First-principles data

Li2FeBr4 (space group Cmmm) | r2SCAN+U | maximum on-site magnetic moment: 3.64 μ_B | saturation magnetisation μ_0M_s: 0.00 T | energetic preference for ferromagnetism over the lowest-lying alternative ordering: -2 meV per magnetic atom
Mn3Sm4Sb2O6 (space group I4/mmm, No. 139) | DFT (r2SCAN) (remark: 4f moments left out) | maximum on-site magnetic moment: 3.95 μ_B | saturation magnetisation μ_0M_s: 0.00 T | magnitude of the spin polarization at the Fermi level: 0.0 % | energetic preference for ferromagnetism over the lowest-lying alternative ordering: -220 meV per magnetic atom